Simulation summary

- SnAlPd4Mn2 (space group P4/mmm): r²SCAN unit-cell volume (8 atoms) 123.6 Å³, volume per atom 15.45 Å³
- Cr3NaSe3 (space group P63/m): r²SCAN unit-cell volume (Z = 2) 291.6 Å³
- GaTaO4 (space group Pbcn): MACE-MPA-0 (machine-learned potential) unit-cell volume 261.4 Å³, number of atoms in the cell 24
- K2NaB3F12 (space group P213): r2SCAN+rVV10 unit-cell volume 1099 Å³, number of formula units Z 4